Crystal	Space group	Functional	Remark	Mixing energy relative to PtSiS3 and PtSiO3 in the C2/m structure [meV per atom]
Pt2Si2S3O3	Cm	rVV10	doubtful: the cell and its end members may not have kept one structure	2.606